First-principles data

HSEsol run on hexagonal Cu₃Ge in #194 finished: volume = 12 Å³/atom
r²SCAN+U+rVV10 run on MnGa2Cl8 in Pc finished: gap slope with pressure = -41.3 meV/GPa, calculated gap slope with log volume = 0.58 eV, calculated least direct gap slope with log volume = 0.54 eV, log moment slope with log volume = 0.00, hydrostatic bulk modulus = 14.0 GPa
r²SCAN+rVV10 run on trigonal Ca₃Cu₂Mg₂Sb₄ in #164, for T = 600 K finished: frequency below which heat is carried in 100 nm grains (50%) = 59 cm-1, frequency below which heat is carried in 100 nm grains (90%) = 113 cm-1
r²SCAN+rVV10 run on (101̄1)-oriented hexagonal EuIn₂P₂ surface in #194, terminated by a half-occupied layer of EuIn₂ over In finished: surface energy = 0.9 J/m2